## Co7Ga (Fm-3m)
DFT (r2SCAN) results
unscreened plasma energy of free electrons: 4.42 eV
lowest plasmon: 12.81 eV
plasmonic quality −ε1/ε2 at 633 nm: 0.58
sunlight absorbed by an opaque piece: 32 %
daylight through a 10 nm film: 25 %
mean interband ε2 from 800 to 2500 nm: 59